Computed values

r2SCAN meta-GGA predicts that monoclinic LaAu3Zn9 (C2/m) has a number of 3d electrons per zinc atom in filled states of 10 and an occupied Zn 3d band center relative to the Fermi level of -7.54 eV. r2SCAN meta-GGA predicts that monoclinic ZnIn4Ga5 (C2) has a number of 3d electrons per zinc atom in filled states of 9.9, an occupied Zn 3d band center relative to the Fermi level of -7.76 eV, a number of 5s electrons per indium atom in filled states of 1.2, an occupied In 5s band center relative to the Fermi level of -4.79 eV, a number of 5p electrons per indium atom in filled states of 1.7 and an occupied In 5p band center relative to the Fermi level of -3.84 eV. r2SCAN meta-GGA predicts that hexagonal Nb2AlB6 (P6/mmm) has a number of 4d electrons per niobium atom in filled states of 4.2, an occupied Nb 4d band center relative to the Fermi level of -4.62 eV, a number of 3p electrons per aluminum atom in filled states of 1.3, an occupied Al 3p band center relative to the Fermi level of -8.76 eV, a number of 2p electrons per boron atom in filled states of 2.6 and an occupied B 2p band center relative to the Fermi level of -6.32 eV. r2SCAN meta-GGA predicts that orthorhombic La3ScGe2 (Immm) has a number of 4s electrons per germanium atom in filled states of 1.4, an occupied Ge 4s band center relative to the Fermi level of -7.90 eV, a number of 4p electrons per germanium atom in filled states of 3.1 and an occupied Ge 4p band center relative to the Fermi level of -1.74 eV. r²SCAN+rVV10 gives rhombohedral K2TlBiI6 (R3) a number of 3p electrons per potassium atom in filled states of 6.0, a centroid of the occupied K 3p PDOS (E_VBM = 0) of -13.31 eV, a number of 6s electrons per thallium atom in filled states of 1.9, a centroid of the occupied Tl 6s PDOS (E_VBM = 0) of -4.22 eV, a number of 6p electrons per thallium atom in filled states of 1.0 and a number of 6s electrons per bismuth atom in filled states of 2.0. r2SCAN meta-GGA gives rhombohedral Ca2PdZn16 (R3m) a number of 4d electrons per palladium atom in filled states of 9.6, an occupied Pd 4d band center relative to the Fermi level of -3.19 eV, a number of 3d electrons per zinc atom in filled states of 10 and an occupied Zn 3d band center relative to the Fermi level of -7.73 eV. r2SCAN meta-GGA predicts that tetragonal LaNbGe (P4/nmm) has a number of 4s electrons per germanium atom in filled states of 1.3, an occupied Ge 4s band center relative to the Fermi level of -8.35 eV, a number of 4p electrons per germanium atom in filled states of 3.0 and an occupied Ge 4p band center relative to the Fermi level of -2.23 eV. r²SCAN+U predicts that tetragonal KAmW4O12 (P4/mmm) has a number of 3p electrons per potassium atom in filled states of 5.9, an occupied K 3p band center relative to the Fermi level of -13.96 eV, a number of 6d electrons per americium atom in filled states of 0.9, an occupied Am 6d band center relative to the Fermi level of -6.06 eV, a number of 5f electrons per americium atom in filled states of 6.7 and an occupied Am 5f band center relative to the Fermi level of -0.41 eV. r2SCAN meta-GGA predicts that tetragonal La2PdO5 (I4/m) has a number of 2p electrons per oxygen atom in filled states of 4.7 and an occupied O 2p band center relative to the Fermi level of -2.16 eV. r²SCAN+U predicts that monoclinic Rb3CuHg2F9 (C2/m) has a number of 2p electrons per fluorine atom in filled states of 5.8 and a centroid of the occupied F 2p PDOS (E_VBM = 0) of -3.06 eV. r²SCAN+rVV10 gives monoclinic Tl4AlF7 (C2/m) a number of 6s electrons per thallium atom in filled states of 1.7, a centroid of the occupied Tl 6s PDOS (E_VBM = 0) of -2.43 eV, a number of 6p electrons per thallium atom in filled states of 0.6, a centroid of the occupied Tl 6p PDOS (E_VBM = 0) of -2.96 eV, a number of 3p electrons per aluminum atom in filled states of 0.6 and a centroid of the occupied Al 3p PDOS (E_VBM = 0) of -5.15 eV. r2SCAN meta-GGA predicts that tetragonal La5Si3O (I4/mcm) has a number of 5d electrons per lanthanum atom in filled states of 2.0, an occupied La 5d band center relative to the Fermi level of -2.15 eV, a number of 4f electrons per lanthanum atom in filled states of 0.2, an occupied La 4f band center relative to the Fermi level of -1.98 eV, a number of 3p electrons per silicon atom in filled states of 2.9 and an occupied Si 3p band center relative to the Fermi level of -1.87 eV.